Formula, Space group, Theory, Cell volume (Z = 1) [Å³]
Ba₂Te₇O₁₆, P2, HSE, 510.0